Simulation summary

Ba2PdSe (R-3m)
functional: HSE06
cell volume V (hexagonal axes): 430.7 Å³
number of atoms in the cell: 12

Al4NPSb2 (R3m, no. 160)
functional: PBE
cell volume V (hexagonal axes, 24 atoms): 541.1 Å³

Ni7Ag (Fm-3m)
functional: EAM (force field)
unit cell volume (32 atoms): 378.7 Å³

BeCN2 (Pna21)
functional: r2SCAN
conventional cell volume (16 atoms): 98.24 Å³
volume per atom: 6.140 Å³

L12 Cu3Pd (Pm-3m, no. 221)
functional: MEAM (force field)
volume of the conventional unit cell (4 atoms): 48.19 Å³

INNb (Pmmn, no. 59)
functional: r2SCAN+rVV10
volume of the conventional unit cell: 132.1 Å³
number of formula units Z: 2
volume per atom: 22.01 Å³

fcc Pd
functional: GFN1-xTB (tight binding)
volume of the conventional unit cell: 63.27 Å³
number of atoms in the cell: 4
volume per atom: 15.82 Å³

As3B4In4Sb5 (Pmm2, no. 25)
functional: PBEsol
cell volume V: 373.9 Å³
number of formula units Z: 1

O4PuV (I41/amd, no. 141)
functional: r2SCAN+U
unit cell volume: 342.0 Å³
number of atoms in the cell: 24
volume per atom: 14.25 Å³

Cr2O4Zn (I41/amd, no. 141)
functional: MACE-MPA-0 (machine-learned potential)
remark: doubtful
volume of the conventional unit cell (28 atoms): 303.7 Å³
volume per atom: 10.85 Å³

Cd2O6PY (R-3, no. 148)
functional: SevenNet-0 (machine-learned potential)
conventional cell volume (hexagonal axes, 30 atoms): 347.1 Å³
volume per atom: 11.57 Å³

Ba4O10Zr3 (I4/mmm, no. 139)
functional: r2SCAN
volume of the conventional unit cell (34 atoms): 535.2 Å³